Calculated properties

monoclinic Sn (space group C2/m) by DFT (r2SCAN) → volume of the unit cell (16 atoms) 589.0 Å³
monoclinic Mg₂Ni₁₀As₃P (space group C2) by hybrid DFT (HSE06) → volume of the unit cell 412.5 Å³, number of formula units Z 2
Zn2RuCl6 (space group C2/m) by r2SCAN+rVV10 → volume of the unit cell (Z = 2) 370.4 Å³
GeSc2Te4 (space group I-4m2) by MACE-MPA-0 (machine-learned potential) → volume of the unit cell (Z = 2) 414.8 Å³